DFT results

[r²SCAN] cubic Mg6O8Si [Fm-3m]: static relative permittivity = 8.3
[r2SCAN with spin–orbit coupling] CaCuP [P63/mmc] (remark: The undoped crystal's own electrons and holes change the coefficient by 10 μV/K or more up to 10¹⁹ per cm³ at 300 K, up to 10²⁰ at 600 K and up to 10²⁰ at 900 K, and the second set's often at heavier doping and lower temperature too. Those values hang on the overlap, and on giving electrons and holes the same relaxation time. r2SCAN can close a real gap. HSE06 gives these bands a gap of 0.40 eV): thermopower of the undoped material at 300 K assuming DOS-proportional scattering = 84 uV/K, thermopower of the undoped material at 600 K assuming DOS-proportional scattering = 79 uV/K, thermopower of the undoped material at 900 K assuming DOS-proportional scattering = 74 uV/K
[r2SCAN with HSE06 band edges] α-strontium cyanamide [Pnma], substitutional Mn impurity at the Sr site, in the growth that favours it most (remark: further charges may be stable): defect formation energy at the valence band maximum (q = 0) = 1.64 eV, defect formation energy at the valence band maximum (q = -1) = 6.45 eV, defect formation energy at the valence band maximum (q = -2) = 11.23 eV, defect formation energy at the valence band maximum (q = -3) = 16.34 eV
[r2SCAN+rVV10] monoclinic Cl6MgRa2 [P21/c]: principal component of the electric field gradient at the radium site = 9.20 ×10²¹ V/m², Ra-site field-gradient asymmetry parameter = 0.65, principal component of the electric field gradient at the magnesium site = -0.069 ×10²¹ V/m², Mg-site field-gradient asymmetry parameter = 0.94, absolute value of the nuclear quadrupole coupling constant of magnesium = 0.333 MHz, highest zero-field quadrupole resonance frequency of the Mg nuclei = 0.089 MHz
[PET-OMat-S (machine-learned potential)] ScWO4 [Cmmm], on the lattice of DyWO4: lowest ω_opt(Γ) (< 0 if imaginary) = 122.4 cm-1
[PET-OMat-S (machine-learned potential)] orthorhombic MoPt3 [Pmmn], -0.8% biaxial strain in the (100) plane: lowest ω_opt(Γ) (< 0 if imaginary) = 77.16 cm-1
[r²SCAN] hexagonal Hf3Zr4 [P63/m]: colour parameter L* = 83, a* coordinate in CIELAB color space = -2, CIELAB b* = 2, CIE 1976 a,b chroma = 3
[r2SCAN+U+rVV10] trigonal Br3RbV [P-3c1] (remark: has imaginary modes; without LO-TO splitting): highest Γ-point phonon frequency = 257 cm-1
[r2SCAN+D3(BJ)] monoclinic In4S3Se [Cm], +1% biaxial strain in the (100) plane: a-axis lattice constant = 16.52 Å, b-axis lattice constant = 3.955 Å, unit-cell edge length c = 6.844 Å, calculated density = 4.756 g/cm^3, mean nearest-neighbour distance = 2.548 Å, shortest S–X distance (X in the first shell) = 2.528 Å
[HSE06] orthorhombic S2Sc2Se [Immm]: theoretical E_g = 2.06 eV
[HSEsol] M'-LuTaO4 [P2/c], +1% biaxial strain in the (100) plane: theoretical E_g = 5.64 eV
[PBEsol] monoclinic InCl3 (indium(III) chloride) [C2/m]: cell volume per atom = 28.8 Å³/atom
[r²SCAN] monoclinic LuO6RuSr2 [P21/c]: elastic shear modulus = 79 GPa, Young's modulus of elasticity = 202 GPa
[r²SCAN] SrPd3Ga2 [P6/mmm]: elastic stiffness constant C11 = 169 GPa, elastic stiffness constant C12 = 64.7 GPa, elastic stiffness constant C13 = 79.8 GPa, elastic stiffness constant C33 = 222 GPa, elastic stiffness constant C44 = 51.1 GPa
[r2SCAN+rVV10 with HSE06 band edges] AlP (110) [F-43m] on ZnSiAs2 (110) [I-42d] (remark: not checked against measurements): hole barrier from AlP into ZnSiAs2 = -1.08 eV, electron barrier from ZnSiAs2 into AlP = -0.51 eV
[r²SCAN] tetragonal Cu2F8In [I422]: absorption cross section per particle volume (C_abs/V) for a small sphere immersed in water, 400 to 700 nm = 4.5 μm²/μm³, absorption cross section per particle volume (C_abs/V) for a small sphere immersed in water, 700 to 1350 nm = 2.0 μm²/μm³
[r²SCAN] Mn5Si3-type Si3Zr5: (1/ρ)(dρ/dT) at 300 K = 0.37 % per K, specific electrical resistance at 77 K = 5.1 μΩ·cm, lowest 8 nm nanowire resistivity among the three axes at 300 K = 34 μΩ·cm, electronic mean free path λ at T = 300 K weighted by contribution to the current = 7.0 nm, transport relaxation time τ_tr (Drude model, 300 K) = 16 fs, Wiedemann–Franz electronic thermal conductivity at 300 K = 19 W m-1 K-1
[r²SCAN] rutile-type palladium(II) fluoride [P42/mnm], at 300 K: single-grain lattice thermal conductivity κ_l (a axis, 100 nm grain) = 6.5 W m-1 K-1, grain-interior phonon thermal conductivity parallel to b at 100 nm grain size = 6.5 W m-1 K-1, lattice thermal conductivity along the c axis within a single 100 nm grain = 10 W m-1 K-1
[r2SCAN+rVV10] rhombohedral NiSi2TiV2 [R-3m], (11-20) slab, 7.4 Å film: electronic density of states near the Fermi level (within about 0.2 eV) = 0.880 states/eV per atom
[r2SCAN+rVV10 with HSE06 band edges] monoclinic BiHO6Se2 [Cc], substitutional S impurity at the O site, site 4a at 0.24 0.23 0.13, in the growth that favours it most (remark: further charges may be stable): defect formation energy at the valence band maximum (q = +2) = 2.36 eV, defect formation energy at the valence band maximum (q = +1) = 2.89 eV, defect formation energy at the valence band maximum (q = 0) = 3.75 eV
[r²SCAN] Y2CoVN4 [Pc]: cell volume per atom = 13.1 Å³/atom
[r2SCAN shifted to the HSE06 gap with spin–orbit coupling] monoclinic BiInS2Se [P21/m]: refractive index at 589 nm in a direction 4° from the a axis = 3.50, n_b(589 nm) = 4.15, refractive index n for 589 nm light polarised almost normal to the a–b plane = 4.04
[r2SCAN with HSE06's shift] amorphous germanium-tellurium-selenium-sulfur (15 at.% Ge, 55 at.% Te, 6 at.% Se and 24 at.% S) (remark: a learned potential made the glass): refractive index at 1550 nm = 3.563
[HSE06] Rb2AcLaSe4 [P2/m]: theoretical smallest valence-to-conduction band gap at the same k-point = 3.168 eV, m_h* (harmonic average over directions) = 0.610 m_e, polycrystalline shear modulus in the Voigt-Reuss-Hill approximation = 18.92 GPa, E_Hill = 47.39 GPa, Poisson's ratio (Hill) = 0.253, isotropic aggregate V_P = 3.384 km/s